Ba3SiBr2 in Immm | r2SCAN+rVV10 | wavelength (dip in reflectance): 610 nm | reflectance (dip in reflectance): 22 %
GaZnCu in Pnma | DFT (r2SCAN) | wavelength (dip in reflectance): 520 nm | reflectance (dip in reflectance): 63 %
Ga₂Pd₄Y₂La in C2/m | DFT (r2SCAN) | wavelength (dip in reflectance): 420 nm | reflectance (dip in reflectance): 37 %
NbPd6Ga in P4/mmm | DFT (r2SCAN) | wavelength (dip in reflectance): 660 nm | reflectance (dip in reflectance): 59 %
Au₆ScCa₅ in Cmmm | DFT (r2SCAN) | wavelength (dip in reflectance): 520 nm | reflectance (dip in reflectance): 37 %
CuMg₂Ba in Cmcm | DFT (r2SCAN) | wavelength (dip in reflectance): 690 nm | reflectance (dip in reflectance): 56 %
GaNb₆Ge in Pm3̄ | DFT (r2SCAN) | wavelength (dip in reflectance): 480 nm | reflectance (dip in reflectance): 52 %
PtPdRuTa in Pmmm | DFT (r2SCAN) | wavelength (dip in reflectance): 420 nm | reflectance (dip in reflectance): 58 %
Pd₃CaBa₂Sb₄ in P4̄m2 | r2SCAN+rVV10 | wavelength (dip in reflectance): 580 nm | reflectance (dip in reflectance): 31 %
TaBaO₃ in Pm3̄m | DFT (r2SCAN) | wavelength (dip in reflectance): 440 nm | reflectance (dip in reflectance): 1 %
Mo₆V₂Nb in P1̄ | DFT (r2SCAN) | wavelength (dip in reflectance): 410 nm | reflectance (dip in reflectance): 55 %
PdSr₂Br in P2₁/m | r2SCAN+rVV10 | wavelength (dip in reflectance): 400 nm | reflectance (dip in reflectance): 23 %